Computed values

With r2SCAN+rVV10, we obtain for NiHf2GeTe5 (P-3m1) a unit-cell volume (72 atoms) of 1937 Å³ and a volume per atom of 26.90 Å³. With PET-MAD-S 1.6 (machine-learned potential), we obtain for PtSn4 (No. 68) a unit cell volume of 480.5 Å³ and a number of atoms in the cell of 20. With BLYP, we obtain for ordered Ba0.5Sr0.5SnS3 (No. 44) a cell volume of 559.9 Å³ and a number of atoms in the cell of 20. Calculations on Rh3IrAl4 (No. 123) with GGA-PBEsol yield a unit cell volume of 105.5 Å³, a number of atoms in the cell of 8 and a volume per atom of 13.18 Å³. With PET-OMAD-S (machine-learned potential), we obtain for Ag2Cu3Al3 (R32) a unit cell volume (hexagonal axes) of 340.2 Å³, a number of atoms in the cell of 24 and a volume per atom of 14.17 Å³. With vdW-DF-cx, we obtain for B33 HfPt a volume of the unit cell (Z = 4) of 146.6 Å³. With LDA, we obtain for Tc4GeAs6Te (No. 6) a unit cell volume of 208.6 Å³ and a number of atoms in the cell of 12. With GGA-PBE, we obtain for wurtzite GaN (P63mc) a cell volume V of 47.06 Å³ and a number of atoms in the cell of 4.